When the Mg-Hg compound MgHg2 (No. 139) is calculated with r2SCAN with the coupling to phonons, the Sommerfeld coefficient γ in r2SCAN is 3.04 mJ/(mol K²).
We ran r2SCAN with the coupling to phonons on ErB2C2 (No. 127) and found that its Sommerfeld coefficient γ in r2SCAN is 2.98 mJ/(mol K²).